First-principles data

With r2SCAN, we obtain for YSc2Al2 [P4/mbm] a G of 48.3 GPa, a modulus of elasticity in tension of 115 GPa, a Poisson's ratio (μ) of 0.19, a calculated density of 3.40 g/cm3, a bulk modulus of elasticity of 60.5 GPa and a universal anisotropy index A^U of 0.50.

Calculations on CrTiV2O10 [P-4m2] with r2SCAN+rVV10 yield an electron density-of-states effective mass of 2.2 m₀, an effective density of states at the conduction band edge at 300 K of 8.1e+19 cm^-3, a splitting between the lowest and second-lowest conduction bands of 0.11 eV, a hole effective mass mp* of 2.3 m₀, a density of states effective mass of holes of 2.6 m₀ and a Nv at 300 K of 1.1e+20 cm^-3.

Calculations on Ca10N4SeS3 [P1] with r2SCAN+D4 yield a mixing enthalpy with respect to C2/m Ca5N2Se2 and C2/m Ca5N2S2 of 1.432 meV atom⁻¹.

Calculations on CsCuPaSe3 [Cmcm] with r2SCAN+rVV10 yield a magnitude of CQ(Cu) of 1.73 MHz and a highest-frequency Cu NQR line of 0.911 MHz.

With r2SCAN, we obtain for RaSi6N8 [Imm2] a total magnetic moment per atom of 0.00 μ_B/atom.

With r2SCAN with HSE06 band edges, we obtain for Zn vacancy in ZnV2O6 [Pbcn] (remark: further charges may be stable) a no. of unpaired e⁻ (charge +4) of 0.00, a no. of unpaired e⁻ (charge +2) of 2 and a no. of unpaired e⁻ (charge -2) of 0.00.

With r2SCAN+rVV10 with HSE06 band edges, we obtain for N replacing S (N_{S}) in stibnite (Sb2S3) (Wyckoff position 4c at (0.38, 0.25, 0.56), growth conditions giving the defect its lowest formation energy) a ΔEf(q = +3) with the Fermi energy at the VBM of 1.42 eV, a ΔEf(q = +2) with the Fermi energy at the VBM of 1.79 eV and a ΔEf(q = -1) with the Fermi energy at the VBM of 3.22 eV.

With r2SCAN + spin-orbit coupling, we obtain for free carriers (electrons) in Mg3Zr2TiN6 [C2/m] (remark: The undoped crystal's own electrons and holes change the coefficient by 10 μV/K or more up to 10¹⁸ per cm³ at 900 K, and the second set's often at heavier doping and lower temperature too. Those values hang on the gap, and on giving electrons and holes the same relaxation time. r2SCAN usually makes a gap too narrow. HSE06 gives these bands a gap of 1.72 eV) a largest ratio of power factor to scattering time at 300 K of 11 ×10¹⁰ W/(m K² s), a largest ratio of power factor to scattering time at 600 K of 32 ×10¹⁰ W/(m K² s) and a largest ratio of power factor to scattering time at 900 K of 51 ×10¹⁰ W/(m K² s).

Calculations on Cs2MgCdP2 [P-4m2] with r2SCAN+rVV10 yield an energy separation between the two highest valence bands of 0.00 eV.

With vdW-DF-C09, we obtain for Mg4LaIn3 [P4/mmm] a heat of formation of -0.21 eV/atom.

With r2SCAN, we obtain for Ca2Cu4Te3Se [Cm] (under 3 GPa) a minimum optical phonon frequency ω_min at the Γ point (imaginary modes negative) of 40.43 cm^-1.

With r2SCAN+rVV10, we obtain for ScRh2Ni [P4/mmm] (on the lattice of ScRh2Pt) a N(E) within ~0.2 eV of EF of 1.019 states/eV per atom, an average Fermi velocity of 3.321 10⁵ m/s, a near-EF spin polarization of -5.53 % and a maximum local spin moment of 0.693 μ_B.

Calculations on a two-dimensional structure of BSe (parallel-stacked bilayer, Se on top of B) with PET-OMAD-S+D3(BJ) (machine-learned potential) yield an interlayer binding energy of the bilayer of 0.506 J/m^2.

Calculations on RbHoS2 [R-3m] with r2SCAN and r2SCAN+rVV10 yield an ε∞ of 4.50, an ionic dielectric constant ε_ion of 6.40, a refractive index n of 2.12, an optical anisotropy Δn of 0.212, an optical reflectivity at photon energies below Eg of 0.129 and an electronic polarisability of 13.7 Å³ per formula unit.

Calculations on vanadium replacing Ge in Ca2Ge7O16 [P-4b2] (on the 4g position, fractional coordinates 0.37, 0.87, 0) with HSE06 yield a (+/0) thermodynamic transition level above the valence band edge of 1.71 eV, a donor ionization energy (+/0) of 3.40 eV, an acceptor ionization energy (0/−) of 3.50 eV and a (0/−) thermodynamic transition level below the conduction band edge of 1.61 eV.

Calculations on the (110) surface of Ta5W3 [P4/mmm] (11.4 Å film) with PBEsol yield a N(E) within ~0.2 eV of EF of 0.887 states/eV per atom.

With r2SCAN, we obtain for the Pt(4f) photoemission peak of B19 TiPt [Pmma] (reference: platinum, in space group 225) a BE relative to EF of 72.20 eV, a core-level shift (CLS) of 1.13 eV, an initial-state component of the XPS chemical shift of 0.62 eV and a final-state contribution to the CLS of 0.51 eV.

With r2SCAN+rVV10, we obtain for amorphous Si35.4O52.3N12.3 (remark: a learned potential made the glass) a Cahill–Pohl κ_min at 300 K of 1.2 W/(m K), a glass-limit thermal conductivity from Cahill's formula for T ≫ ΘD of 1.5 W/(m K), a longitudinal speed of sound of 6.89 km/s and a S-wave velocity of 4.09 km/s.

With r2SCAN+U, we obtain for Na4Cu2TiGeO8 [P-1] a heat of formation of -1.91 eV/atom.

With r2SCAN, we obtain for Tl3Bi(PO4)2 [P-3m1] a computed direct band gap of 4.03 eV and a computed Eg (with SOC) of 3.50 eV.

Calculations on titanium dioxide (112) (I41/amd)/rock-salt holmium nitride (100) with r2SCAN+rVV10 with HSE06 band edges (remark: 4f levels left out) yield a valence band offset Ev(TiO2) − Ev(HoN) of -3.36 eV and a conduction band offset Ec(TiO2) − Ec(HoN) of -0.59 eV.

Calculations on RbBaCl3 [R3c] with r2SCAN+rVV10 yield a hull distance of 88 meV atom⁻¹, an atomisation energy per atom of 4.04 eV/atom and a calculated density of 2.89 g/cm3.

Calculations on Cs2TlVI6 [C2/m] with r2SCAN+U+rVV10 yield a mean atomic volume of 43.6 Å3/atom.

With r2SCAN, we obtain for ThNBr [P4/nmm] a static dielectric constant of 20.1.

Calculations on SmTiO3Cl [C2/m] with r2SCAN shifted to the HSE06 gap yield a long-wavelength index of refraction of 2.01, an ε∞ of 4.06, a RI at 589 nm of 2.06, a long-wavelength Δn of 0.040, a birefringence (λ = 589 nm) of 0.046 and an Abbe value of 31.

Calculations on Rb2Ca3Br8 [C2/m] with r2SCAN+rVV10 yield an electron effective mass of 0.42 m₀.

Calculations on Y3Rh2ZnAu2 [Ama2] with PBEsol yield a mean atomic volume of 19.9 Å3/atom.

Calculations on Sc4Ru2RhGa [R-3m] with r2SCAN yield an unscreened Drude plasma energy of 4.16 eV, a lowest volume plasmon energy Ep of 13.30 eV, a −ε1/ε2 at 633 nm of 0.18, a solar absorptance of an opaque sample of 42 %, a light transmittance τv of a 10 nm layer of 36 % and a width of the hyperbolic region of 0.00 eV.

With HSE06 + spin-orbit coupling, we obtain for Ag2CdSiSe2S2 [Fmm2] a number density of carriers of each sign without doping at 900 K of 2.9e+15 cm^-3.

Calculations on C26H24CuN6O6 [P-1] with r2SCAN+rVV10 yield a magnetic moment at the Cu site of 0.64 μ_B.

With r2SCAN, we obtain for InZrF5 [Imm2] a minimum optical phonon frequency ω_min at the Γ point (imaginary modes negative) of 12.14 cm^-1, an ε∞ (isotropic average) of 2.445 and a zero-frequency electronic refractive index (directional average) of 1.563.

With r2SCAN+rVV10, we obtain for InSnTe2 [R-3m] a closest In–Te contact distance of 3.12 angstrom and a closest Sn–Te contact distance of 3.14 angstrom.